Computed values

- AuAlCr4S8 (F-43m, no. 216): r2SCAN and HSE06 ion-clamped dielectric constant 8.36, phonon contribution to the static permittivity 2.43, optical refractive index 2.89, birefringence magnitude 0.000, reflectivity below the band gap 0.236, electronic polarizability 43.2 Å³ per formula unit
- Sm2Ti2O5S2 (I4/mmm): DFT (r2SCAN) ion-clamped dielectric constant 6.20, phonon contribution to the static permittivity 41.4, optical refractive index 2.49, birefringence magnitude 0.008, reflectivity below the band gap 0.182, electronic polarizability 25.5 Å³ per formula unit
- La2NiGeO6 (P21/c): r2SCAN+U and HSE06 ion-clamped dielectric constant 4.45, phonon contribution to the static permittivity 17.9, optical refractive index 2.11, birefringence magnitude 0.031, reflectivity below the band gap 0.127, electronic polarizability 15.1 Å³ per formula unit
- C2H9NO6P2 (P-1): r2SCAN and r2SCAN+rVV10 (remark: has imaginary modes) ion-clamped dielectric constant 2.53, optical refractive index 1.59, birefringence magnitude 0.035, reflectivity below the band gap 0.052, electronic polarizability 14.0 Å³ per formula unit, highest polar longitudinal optical phonon frequency 3417 cm⁻¹
- SrTiSi2O7 (Cmcm, no. 63): hybrid DFT (HSE06) ion-clamped dielectric constant 2.96, optical refractive index 1.72, birefringence magnitude 0.021, reflectivity below the band gap 0.070, electronic polarizability 12.9 Å³ per formula unit
- CrUO4 (Pbcn, no. 60): hybrid DFT (HSE06) ion-clamped dielectric constant 5.13, optical refractive index 2.26, birefringence magnitude 0.093, reflectivity below the band gap 0.150, electronic polarizability 10.2 Å³ per formula unit